{"formula": "FeRhPd2", "sg": "P4mm", "xc": "r2SCAN meta-GGA", "log moment slope with log volume": 0.39, "hydrostatic bulk modulus [GPa]": 184}
{"formula": "Hf2SiN4", "sg": "Pnma", "xc": "r2SCAN meta-GGA", "theoretical band gap [eV]": 1.63}
{"formula": "O4SiZn2-V", "xc": "GW (G₀W₀@r2SCAN)", "theoretical band gap [eV]": 4.94, "expt.": "O4SiZn2 (willemite, R-3): band gap = 5.4 eV"}
{"formula": "Au4Ba2Sb3Sn", "sg": "P-4m2, #115", "xc": "r2SCAN+rVV10", "mean Bader charge (Ba) [e]": 1.33, "mean Bader charge (Au) [e]": -0.79, "mean Bader charge (Sn) [e]": 0.33, "mean Bader charge (Sb) [e]": 0.05}
{"formula": "N2SY3", "sg": "P-3m1, #164", "xc": "r2SCAN meta-GGA", "width of the clear window above the lowest plasmon [eV]": 0.00, "width of the hyperbolic range of photon energy [eV]": 0.18, "chroma C*": 14, "lightness L*": 38, "redness a*": 1, "yellowness b*": -14}
{"formula": "RbSe2Br6", "sg": "C2/c", "xc": "r2SCAN+rVV10", "volume [Å³/atom]": 37.6}
{"formula": "NiB (010)/Hg3S2Cl2 (100) contact", "xc": "r2SCAN+rVV10 with HSE06 band edges", "remark": "this method failed a lab check: a barrier's change between two metals on one substrate", "electron barrier [eV]": 0.74, "hole barrier [eV]": 2.34}
{"formula": "Au2Pd5Y", "sg": "I4/mmm, #139", "xc": "r2SCAN meta-GGA", "remark": "metallic, and in good metals electrons carry most of the heat", "bulk over shear modulus": 3.24, "longitudinal sound speed [km/s]": 4.09, "transverse sound speed [km/s]": 1.91, "mean sound speed [km/s]": 2.15, "Debye temperature [K]": 251, "minimum lattice thermal conductivity [W/(m K)]": 0.67}
{"formula": "AgGaSe4Zn2", "sg": "I-42m, #121", "case": "Zn-on-Ga antisite defect", "xc": "DD-RSH-CAM", "remark": "further charges may be stable", "transition level above valence band (+1/-1) [eV]": 0.34, "transition level below conduction band (+1/-1) [eV]": 2.04}
{"formula": "As2CaO8Sr2", "sg": "R-3m, #166", "xc": "r2SCAN meta-GGA", "elastic constant (C11) [GPa]": 150, "elastic constant (C12) [GPa]": 56.0, "elastic constant (C13) [GPa]": 62.4, "elastic constant (C33) [GPa]": 223, "elastic constant (C44) [GPa]": 32.9, "elastic constant (C14) [GPa]": -0.6}
{"formula": "YScO3", "sg": "R-3", "case": "electrons", "xc": "r2SCAN with spin–orbit coupling", "Seebeck coefficient at 900 K (doping 1e+18 per cm³) [μV/K]": -844, "Seebeck coefficient at 900 K (doping 1e+19 per cm³) [μV/K]": -646, "Seebeck coefficient at 900 K (doping 1e+20 per cm³) [μV/K]": -448, "Seebeck coefficient at 900 K (doping 1e+21 per cm³) [μV/K]": -253}
{"formula": "C30H28F4N12O6", "sg": "P-1, #2", "xc": "r2SCAN+rVV10", "volume [Å³/atom]": 9.9}
{"formula": "CaPbSnTe3", "sg": "Imm2, #44", "xc": "DFT (PBEsol)", "formation energy [eV/atom]": -0.76}
{"formula": "Ca2O6OsSc", "sg": "P21/c, #14", "xc": "r2SCAN meta-GGA", "theoretical band gap [eV]": 0.89}
{"formula": "C", "sg": "Fd-3m, #227", "case": "Ge-B pair (Ge(C)–B(C))", "xc": "HSE06 hybrid DFT", "transition level above valence band (+1/0) [eV]": 0.50, "transition level below conduction band (+1/0) [eV]": 4.81, "transition level above valence band (0/-1) [eV]": 1.58, "transition level below conduction band (0/-1) [eV]": 3.72}
{"formula": "AsISe", "sg": "P21/c, #14", "case": "electron carriers", "xc": "HSE06 with spin–orbit coupling", "highest power factor over relaxation time (300 K) [×10¹⁰ W/(m K² s)]": 6.9, "highest power factor over relaxation time (600 K) [×10¹⁰ W/(m K² s)]": 18, "highest power factor over relaxation time (900 K) [×10¹⁰ W/(m K² s)]": 26}
{"formula": "CmP3O9·3H2O", "sg": "P-6", "xc": "HSE06 hybrid DFT", "theoretical band gap [eV]": 7.06}
{"formula": "ScSn2/β-Ga2O3 (001) Schottky junction", "xc": "r2SCAN meta-GGA", "interface energy [J/m²]": -2.25}
{"formula": "Sc3NiCu2", "sg": "Cmmm", "xc": "r2SCAN meta-GGA", "unscreened plasma energy of free electrons [eV]": 4.89, "least unscreened plasma energy over polarisations [eV]": 4.08, "lowest plasmon [eV]": 13.30, "plasmonic quality −ε1/ε2 at 633 nm": 0.29, "sunlight absorbed by an opaque piece [%]": 39, "daylight through a 10 nm film [%]": 51}
{"formula": "CoInO6Te", "sg": "P312, #149", "case": "electron carriers", "xc": "r2SCAN+U with spin–orbit coupling", "highest power factor over relaxation time (with a coefficient of at least 100 microvolt per K, 600 K) [×10¹⁰ W/(m K² s)]": 6.5, "highest power factor over relaxation time (with a coefficient of at least 100 microvolt per K, 900 K) [×10¹⁰ W/(m K² s)]": 12}
{"formula": "F5KLiTm", "sg": "P21/c, #14", "xc": "r2SCAN meta-GGA", "formation energy [eV/atom]": -3.85}
{"formula": "HfTi3Mn8", "sg": "P3m1", "xc": "r2SCAN meta-GGA", "states at the Fermi level per eV per atom of its element (Hf 5d)": 0.45, "states at the Fermi level per eV per atom of its element (Ti 3d)": 0.61, "states at the Fermi level per eV per atom of its element (Mn 3d)": 0.36}
{"formula": "In2Mg2Se5", "sg": "P-3m1, #164", "xc": "r2SCAN+rVV10", "electron mass (in the ab plane) [m_e]": 0.15, "electron mass (along c) [m_e]": 0.17}
{"formula": "Sb2Se2Te", "sg": "R-3m, #166", "xc": "r2SCAN+rVV10", "net magnetic moment [μB/atom]": 0.00}